Computed values

Crystal	Space group	Case	Method	Remark	Result
Al2Pt4MnNb	#123	-	DFT-PBEsol	not the ground state; doubtful: the average over energy may be far from the value at the Fermi level itself, and can even change the other way	density of states within about 0.4 eV of the Fermi level 0.761 states/eV per atom
1T-PdSe2	P-3m1	-	DFT (LDA)	-	density of states within about 0.4 eV of the Fermi level 0.409 states/eV per atom
IrO2	Pa-3	-	TM	-	density of states within about 0.4 eV of the Fermi level 0.630 states/eV per atom
Ni2SmP2	#69	+3% (001) biaxial strain, out-of-plane dimension fixed	DFT-PBEsol	-	density of states within about 0.4 eV of the Fermi level 1.814 states/eV per atom; highest zone-centre vibration of the computed cell 334.3 cm⁻¹; largest spin moment on one atom 5.469 μB; energy relative to the unstrained cell 23.88 meV/atom; mean in-plane stress, positive in tension 8.325 GPa
GaCo2Ge2	#164	-	DFT-PBEsol	-	density of states within about 0.4 eV of the Fermi level 0.405 states/eV per atom
In6SrBa4	#187	neutral vacant In site (Va(In)) (10-fold site), 33 atoms per supercell	hybrid DFT (HSE06)	-	density of states within about 0.4 eV of the Fermi level 0.564 states/eV per atom
Mo6As5P	#189	-	DFT (r2SCAN)	-	density of states within about 0.4 eV of the Fermi level 0.435 states/eV per atom
AlSnGaNi2	#11	-	HISS	-	density of states within about 0.4 eV of the Fermi level 0.168 states/eV per atom
MoNb2TaS8	#187	+4.5% [1-100] uniaxial strain, lateral dimensions fixed	rev-vdW-DF2	-	density of states within about 0.4 eV of the Fermi level 0.542 states/eV per atom; energy relative to the unstrained cell 20.47 meV/atom; uniaxial stress, positive in tension 7.539 GPa
NiZrGe	#62	+2% [010] uniaxial strain, lateral dimensions fixed	DFT (r2SCAN)	-	density of states within about 0.4 eV of the Fermi level 0.464 states/eV per atom; energy relative to the unstrained cell 4.782 meV/atom; uniaxial stress, positive in tension 4.933 GPa
Co2Sn13	P-1	Ge substituting for Sn (site 1 of 7), 1 in 26	DFT (r2SCAN)	-	density of states within about 0.4 eV of the Fermi level 0.384 states/eV per atom
Pd5ScSi	#123	substitutional In impurity at the Si site (In(Si)), 1 out of 4	DFT-PBEsol	-	density of states within about 0.4 eV of the Fermi level 0.305 states/eV per atom
Bi3La7N2	#139	neutral Bi on the La site (Bi(La)) (site 1 of 3), 24 atoms per supercell	HISS	-	density of states within about 0.4 eV of the Fermi level 0.546 states/eV per atom
luzonite Cu3AsS4	-	substitutional Sb impurity at the S site (Sb(S)), 1 out of 16	DFT-PBEsol	-	density of states within about 0.4 eV of the Fermi level 0.327 states/eV per atom
Al3Pd2Co	#123	substitutional Au impurity at the Co site (Au(Co)), 1 out of 4	hybrid DFT (HSE06)	-	density of states within about 0.4 eV of the Fermi level 0.239 states/eV per atom; spin polarisation near the Fermi level -13.05 %; largest spin moment on one atom 1.713 μB
AuPt2Ca6	#162	-	OFR2	-	density of states within about 0.4 eV of the Fermi level 0.523 states/eV per atom